| Formula | Space group | Theory | Remark | Result |
|---|---|---|---|---|
| Mg$_2$ZnAl$_2$ | P2/m, no. 10 | HSE | doubtful | unit-cell volume (5 atoms) 93.68 Å³ |
| Rb$_2$Li$_2$ZnCdSe$_4$ | C222, no. 21 | SCAN+rVV10 | - | unit-cell volume 500.9 Å³; number of formula units Z 2; volume per atom 25.04 Å³ |
| Mg2CdZn3O6 | Cm | revPBE | - | conventional cell volume (24 atoms) 321.1 Å³ |
| lonsdaleite (carbon) | P6$_3$/mmc, no. 194 | GFN1-xTB (tight binding) | - | conventional cell volume (4 atoms) 22.32 Å³ |
| BeAu$_2$F$_4$ | I$\bar{4}$2m, no. 121 | PET-MAD-S 1.6 (machine-learned potential) | - | cell volume V 198.9 Å³; number of atoms in the cell 14 |
| SnTiS$_2$Te$_2$ | Pm, no. 6 | DFT-LDA | - | conventional cell volume 148.9 Å³; number of formula units Z 1; volume per atom 24.82 Å³ |
| RhPb2 | Fm-3m | GGA-PBEsol | - | volume of the conventional unit cell 283.6 Å³; number of atoms in the cell 12 |
| Pd$_2$Sn$_3$ | P$\bar{3}$m1, no. 164 | MACE-MPA-0 (machine-learned potential) | - | cell volume V (Z = 1) 109.7 Å³ |
| Na$_2$Pd$_6$P | Fm$\bar{3}$m, no. 225 | r²SCAN | - | volume of the unit cell 589.7 Å³; number of formula units Z 4 |
| Nb$_3$Ni$_2$ | I4/mmm, no. 139 | optB88-vdW | - | volume of the conventional unit cell (10 atoms) 154.0 Å³; volume per atom 15.40 Å³ |
| C$_6$H$_8$B$_2$Se$_4$ | P$\bar{1}$, no. 2 | HSE06+D3 | - | conventional cell volume 298.2 Å³; number of atoms in the cell 20 |
| ScTiAl$_4$ | F$\bar{4}$3m, no. 216 | r²SCAN | - | unit cell volume (Z = 4) 407.3 Å³ |
| B1 rubidium fluoride | - | GGA-PBE | - | cell volume (8 atoms) 189.3 Å³; volume per atom 23.66 Å³ |
| VB$_2$O$_4$ | C2/c, no. 15 | r2SCAN+U+rVV10 | - | unit cell volume (Z = 4) 222.9 Å³ |
| BiZn$_6$InSn$_4$O$_6$ | Pm, no. 6 | r2SCAN+rVV10 | - | unit cell volume (Z = 1) 306.7 Å³; volume per atom 17.04 Å³ |
| CdGa$_4$Bi$_4$Se | R3m, no. 160 | GGA-PBEsol | - | volume of the conventional unit cell (hexagonal axes, Z = 3) 930.8 Å³ |